GGA-PBEsol run on tetragonal Mg2SnPBr3 (P4/mmm, tetragonal) finished: volume of the conventional unit cell = 175.4 Å³, number of atoms in the cell = 7
r²SCAN run on triclinic Mg2In2La2PtLi (P1, triclinic) finished: volume of the conventional unit cell = 191.3 Å³, number of atoms in the cell = 8
r2SCAN+D3(BJ) run on InS (C2/m) finished: volume of the unit cell (24 atoms) = 627.9 Å³, volume per atom = 26.16 Å³
GGA-PBEsol run on orthorhombic indium monoselenide (Pnnm, orthorhombic) (remark: doubtful: it relaxed to a cell whose proportions differ from the given one's by over 8%) finished: conventional cell volume = 204.0 Å³, number of atoms in the cell = 8
r2SCAN+SOC run on cubic rhodium aluminide (P213, cubic) finished: cell volume (8 atoms) = 109.9 Å³
MACE-MPA-0 (machine-learned potential) run on tetragonal Sr2ZrSnO6 (P4mm, tetragonal) finished: conventional cell volume (10 atoms) = 143.4 Å³, volume per atom = 14.34 Å³
r2SCAN+D3(BJ)-ATM run on monoclinic K4AuHCl2 (P2/m, monoclinic) finished: unit cell volume (8 atoms) = 244.6 Å³
PET-MAD-S 1.6+D3(BJ) (machine-learned potential) run on monoclinic In2Se5 (Cc, monoclinic) finished: unit-cell volume = 771.6 Å³, number of formula units Z = 4